Q: What does rev-vdW-DF2 give for Sn2W2S7Se (space group Cm, No. 8)?
A: The unit cell volume is 523.7 Å³ and the number of formula units Z is 2.

Task: estimate the r²SCAN result for ZnPt2Ir (space group P4/mmm, No. 123).
Answer: unit cell volume (Z = 1) 58.10 Å³

Q: What does r²SCAN give for AgPd4V (space group Pmmm, No. 47)?
A: The unit cell volume is 90.24 Å³ and the number of formula units Z is 1.

Task: estimate the r²SCAN result for WRu3O8 (space group P2/m).
Answer: unit cell volume 128.9 Å³ and number of atoms in the cell 12

Q: What does PET-MAD-S 1.6 (machine-learned potential) give for ScFrO2 (space group P63/mmc, No. 194)?
A: The unit cell volume (Z = 2) is 138.8 Å³ and the volume per atom is 17.35 Å³.

Q: What does AM05 give for InSc2 (space group P63/mmc, No. 194)?
A: The unit cell volume is 135.2 Å³ and the number of formula units Z is 2.

Q: What does r2SCAN+rVV10 give for BiIn2Ti5 (space group I4/mmm, No. 139)?
A: The unit cell volume is 297.0 Å³, the number of atoms in the cell is 16 and the volume per atom is 18.57 Å³.

Q: What does r²SCAN give for WAs2 (space group C2/m, No. 12)?
A: The unit cell volume is 204.5 Å³ and the number of atoms in the cell is 12.

Q: What does HSE give for SnCuAuPd (space group P-1, No. 2)?
A: The unit cell volume is 65.59 Å³ and the number of formula units Z is 1.

Task: estimate the PET-MAD-S 1.6 (machine-learned potential) result for rock-salt ScAs.
Answer: unit cell volume (8 atoms) 165.0 Å³

Task: estimate the r2SCAN+U result for NiMoO9P2 (space group Pnma, No. 62).
Answer: unit cell volume (Z = 4) 677.6 Å³

Q: What does r2SCAN+D4 give for spinel Cr2HgSe4?
A: The unit cell volume (Z = 8) is 1253 Å³.